Crystal; Symmetry; Functional; Remark; Result
Co3Pd; I4/mmm; HISS; -; net moment 5.97 μB/formula unit
NaGdSe2; R-3m; WC; other calculations of this phase find no net moment; magnetic moment per formula unit 7.0 μB
BaBi6V4O20; P-1; DFT-HSE06; -; total moment μ_tot 0.00 μB per formula unit
Zr3AlN; Cmcm; DFT-r2SCAN; -; net magnetic moment 0.00 μB/formula unit